| crystal | space group | method | wire-grid polarisation extinction ratio for 248 nm light [dB] | wire-grid polarizer transmittance at 248 nm [%] |
|---|---|---|---|---|
| Fe2O(SO4)2 | C2/m | Meep, on r2SCAN+U with the gap of HSE06 | 11.0 | 58 |